Simulation summary

When Cl$_{6}$PbRb$_{2}$Zn (R$\bar{3}$) is calculated with r2SCAN+rVV10, the volume of the conventional unit cell (hexagonal axes) is 848.1 Å³, the number of atoms in the cell is 30 and the volume per atom is 28.27 Å³.
We ran LDA on TiTaCo4Ni2 (Pmm2) (remark: doubtful) and found that its volume of the conventional unit cell (Z = 1) is 88.25 Å³ and its volume per atom is 11.03 Å³.
We ran LDA on LiPd7 (Fm-3m) and found that its volume of the conventional unit cell (Z = 4) is 441.9 Å³.
When BeHgS$_{2}$ (I$\bar{4}$2d) is calculated with r2SCAN+rVV10, the volume of the conventional unit cell is 303.5 Å³, the number of atoms in the cell is 16 and the volume per atom is 18.97 Å³.
When ordered Cd$_{0.5}$Zn$_{0.5}$O (P3m1) is calculated with PET-OMAD-S (machine-learned potential), the volume of the conventional unit cell (16 atoms) is 221.2 Å³ and the volume per atom is 13.82 Å³.
We ran r2SCAN+rVV10 on BNNiY (P4/nmm) and found that its volume of the conventional unit cell is 90.08 Å³ and its number of atoms in the cell is 8.
We ran PBE+D3(BJ) on Sb8Se3S9 (Pm) and found that its volume of the conventional unit cell (20 atoms) is 482.5 Å³ and its volume per atom is 24.13 Å³.
When MnFe2F8 (I-42m) is calculated with HSE06 (remark: not the ground state), the volume of the conventional unit cell is 256.6 Å³ and the number of formula units Z is 2.
We ran PBEsol on GaSeTeTl (Fmmm) and found that its volume of the conventional unit cell (32 atoms) is 903.2 Å³ and its volume per atom is 28.23 Å³.
When SiTe$_{3}$Tl (C2/m) is calculated with rVV10, the volume of the conventional unit cell (20 atoms) is 665.5 Å³ and the volume per atom is 33.27 Å³.
We ran MACE-MPA-0 (machine-learned potential) on Ba2CaHf3O9 (Amm2) and found that its volume of the conventional unit cell (Z = 2) is 436.9 Å³ and its volume per atom is 14.56 Å³.
When BPt (I4/mmm) is calculated with r²SCAN, the volume of the conventional unit cell (Z = 4) is 109.4 Å³ and the volume per atom is 13.68 Å³.
When AlNaO$_{4}$Pt (Imma) is calculated with r2SCAN+rVV10, the volume of the conventional unit cell is 296.2 Å³, the number of atoms in the cell is 28 and the volume per atom is 10.58 Å³.
We ran r2SCAN+rVV10 on Tl2BaSiS4 (P21/c) and found that its volume of the conventional unit cell (Z = 4) is 868.2 Å³ and its volume per atom is 27.13 Å³.
When Y2O2(CN2) (P-3m1) is calculated with r²SCAN, the volume of the conventional unit cell is 97.37 Å³ and the number of atoms in the cell is 7.
We ran r2SCAN+rVV10 on Bi$_{2}$C (P2/m) and found that its volume of the conventional unit cell (Z = 8) is 635.0 Å³.
We ran PBEsol on Li4CuNBr2 (Immm) and found that its volume of the conventional unit cell is 269.7 Å³ and its number of atoms in the cell is 16.
We ran PET-MAD-S 1.6+D3(BJ) (machine-learned potential) on Mo$_{2}$S$_{3}$Te$_{5}$W$_{2}$ (Pm) and found that its volume of the conventional unit cell is 276.7 Å³ and its number of formula units Z is 1.
We ran r²SCAN on AlFe$_{6}$Ga$_{2}$ (P$\bar{3}$m1) and found that its volume of the conventional unit cell (Z = 1) is 111.7 Å³.
We ran MACE-MPA-0 (machine-learned potential) on Ni$_{2}$SbZr (P6$_{3}$/mmc) and found that its volume of the conventional unit cell (8 atoms) is 129.1 Å³.
We ran LDA on Cl$_{2}$P$_{2}$ScTa (P$\bar{6}$m2) and found that its volume of the conventional unit cell is 107.6 Å³ and its number of formula units Z is 1.
We ran r²SCAN on Ce$_{2}$Tc (I4/mmm) and found that its volume of the conventional unit cell (6 atoms) is 124.3 Å³.
When Cd$_{6}$MgO$_{7}$ (C2/m) is calculated with LDA, the volume of the conventional unit cell (Z = 2) is 339.7 Å³.
When Co$_{8}$Fe$_{5}$Ge$_{3}$ (Pm$\bar{3}$m) is calculated with r²SCAN, the volume of the conventional unit cell (16 atoms) is 185.4 Å³.
We ran r²SCAN on Ga$_{5}$ScZn (P4/mmm) and found that its volume of the conventional unit cell is 123.1 Å³ and its number of atoms in the cell is 7.
We ran r²SCAN on Ga$_{3}$N$_{6}$Ti$_{8}$ (P$\bar{6}$m2) and found that its volume of the conventional unit cell is 197.5 Å³ and its number of formula units Z is 1.
We ran r2SCAN+SOC on AlGeTi$_{4}$ (I422) and found that its volume of the conventional unit cell is 198.0 Å³ and its number of atoms in the cell is 12.
We ran EAM (force field) on Co$_{4}$NiPt$_{5}$ (P2/m) and found that its volume of the conventional unit cell is 128.3 Å³ and its number of atoms in the cell is 10.
We ran HISS on LaRu2In2B (P4/mmm) and found that its volume of the conventional unit cell is 110.3 Å³ and its number of formula units Z is 1.
When ordered TaSe$_{0.5}$S$_{1.5}$ (P3m1) is calculated with PBE+D3(BJ), the volume of the conventional unit cell (6 atoms) is 114.9 Å³ and the volume per atom is 19.15 Å³.
When Zn2Si2P3As (C2) is calculated with HSE06, the volume of the conventional unit cell is 315.2 Å³ and the number of atoms in the cell is 16.
We ran HSE06+D3 on Cs$_{8}$Cu$_{3}$Li$_{5}$Te$_{8}$ (P$\bar{6}$m2) and found that its volume of the conventional unit cell (24 atoms) is 800.6 Å³ and its volume per atom is 33.36 Å³.